compound & space group & method & result \\
\hline
C15 LaPt$_2$ & Fd$\bar{3}$m & MACE-MPA-0 (a learned potential that was trained on PBE), at its own relaxed structure and not DFT's & unit cell volume 486.2 Å³; number of formula units Z 8 \\
Hf$_2$Ti$_3$MoN$_6$ & Cm & PET-OMat-S (machine-learned potential) & cell volume V 251.6 Å³; number of atoms in the cell 24; volume per atom 10.48 Å³ \\
Ti$_4$RhAg & P4/mmm & r2SCAN meta-GGA & conventional cell volume (6 atoms) 97.50 Å³ \\
Hf$_4$TiN$_6$ & Cmcm & r2SCAN meta-GGA & unit cell volume (44 atoms) 514.8 Å³ \\
Co9Ga8Sb2 & P4/mmm & r2SCAN meta-GGA & unit cell volume 257.1 Å³; number of atoms in the cell 19 \\
Ba$_4$Ag$_2$Ga & R$\bar{3}$m & r2SCAN meta-GGA & volume of the unit cell (hexagonal axes) 817.3 Å³; number of formula units Z 3; volume per atom 38.92 Å³ \\
NaLaAu$_2$Si$_2$ & P$\bar{3}$m1 & DFT (PBE) & unit-cell volume 134.3 Å³; number of formula units Z 1; volume per atom 22.38 Å³ \\
YSc$_2$In$_3$N$_6$ & Imm2 & r2SCAN meta-GGA & cell volume (48 atoms) 604.6 Å³ \\
TlAuS$_2$ & P4/mbm & HSE06 hybrid DFT & unit-cell volume 206.8 Å³; number of atoms in the cell 8 \\
La$_2$Ni$_3$Ga$_6$ & P$\bar{6}$2m & r2SCAN meta-GGA & unit-cell volume (11 atoms) 201.2 Å³ \\
SrSnNb$_2$O$_6$ & P4/mmm & DFT-LDA & cell volume V 127.4 Å³; number of atoms in the cell 10 \\
Tc(SO$_4$)$_2$ & C2/c & r2SCAN+rVV10 & cell volume 587.8 Å³; number of formula units Z 4; volume per atom 13.36 Å³ \\
A15 W3Si & Pm-3n & DFT (PBEsol) & unit cell volume 117.6 Å³; number of atoms in the cell 8 \\
Na$_2$YHgF$_8$ & P$\bar{1}$ & r2SCAN meta-GGA & conventional cell volume (12 atoms) 160.0 Å³ \\
PbTaS$_2$ & P$\bar{6}$m2 & DFT (PBE) & unit cell volume (4 atoms) 89.16 Å³ \\
In2AlP2Sb & P3m1 & r2SCAN meta-GGA & unit cell volume (Z = 1) 160.8 Å³ \\